HSE06 hybrid DFT gives a Si-for-Al substitution paired with an O vacancy (SiAl–VO) in α-Al2O3 [#167] (remark: Si_Al–v_O can rearrange into a lower defect) a binding energy of the complex (Si_{Al}• + V_{O}•• → (Si_{Al}–V_{O})•••, isolated defects minus complex) of -0.81 eV, a binding energy of the complex (Si_{Al}• + V_{O}• → (Si_{Al}–V_{O})••, isolated defects minus complex) of -0.42 eV, a binding energy of the complex (Si_{Al}• + V_{O}× → (Si_{Al}–V_{O})•, isolated defects minus complex) of 0.25 eV and a binding energy of the complex (Si_{Al}′ + V_{O}× → (Si_{Al}–V_{O})′, isolated defects minus complex) of 1.76 eV.
HSE06 hybrid DFT predicts that a Si-for-Hf substitution paired with a Sr-for-Hf substitution (SiHf–SrHf) in baddeleyite-type HfO2 has a binding energy of the complex (Si_{Hf}× + Sr_{Hf}′′ → (Si_{Hf}–Sr_{Hf})′′, isolated defects minus complex) of 0.98 eV.
r2SCAN meta-GGA gives O on C's site next to a vacancy of Si in 3C-SiC [F-43m] (remark: v_Si can rearrange into a lower defect) a binding energy of the complex (O_{C}•• + V_{Si}′ → (O_{C}–V_{Si})•, isolated defects minus complex) of 3.40 eV, a binding energy of the complex (O_{C}• + V_{Si}′ → (O_{C}–V_{Si})×, isolated defects minus complex) of 4.10 eV and a binding energy of the complex (O_{C}× + V_{Si}′ → (O_{C}–V_{Si})′, isolated defects minus complex) of 4.04 eV.
HSE06 hybrid DFT gives a substitutional Sb impurity paired with a substitutional Zn impurity (SbSi–ZnSi) in diamond cubic Si [#227] a binding energy of the complex (p-type limit, EF = Ev, isolated defects minus complex) of 0.56 eV, a binding energy of the complex (EF = Ev + Eg/2, isolated defects minus complex) of 1.15 eV, a binding energy of the complex (n-type limit, EF = Ec, isolated defects minus complex) of 1.20 eV and a binding energy of the complex (neutral defects, isolated defects minus complex) of 1.70 eV.
HSE06 hybrid DFT gives O on N's site next to P on Si's site in β-Si3N4 [P63/m] (remark: some electrons of O_N–P_Si(-4) may be the host's own; O_N–P_Si(-4) may not be converged; the host may rearrange around O_N(-3); some electrons of O_N(-3) may be the host's own; some electrons of P_Si(-3) may be the host's own) a binding energy of the complex (n-type limit, EF = Ec, isolated defects minus complex) of -0.05 eV.
r2SCAN meta-GGA predicts that Ge on Zr's site next to Si on Zr's site in monoclinic ZrO2 [P21/c] (remark: a level of Ge_Zr–Si_Zr may be missing) has a binding energy of the complex (Ge_{Zr}× + Si_{Zr}• → (Ge_{Zr}–Si_{Zr})•, isolated defects minus complex) of 0.58 eV, a binding energy of the complex (Ge_{Zr}× + Si_{Zr}× → (Ge_{Zr}–Si_{Zr})×, isolated defects minus complex) of 0.49 eV and a binding energy of the complex (Ge_{Zr}′′ + Si_{Zr}× → (Ge_{Zr}–Si_{Zr})′′, isolated defects minus complex) of 0.58 eV.